r²SCAN gives interstitial O (O_i) in Rb2Ba22Si8O39 [P2/m] a binding energy for single-O insertion of 0.20 eV, a volume change on inserting one O atom of 13.2 Å³ and a net cell magnetic moment change ΔM for one added O atom of 0.00 μ_B.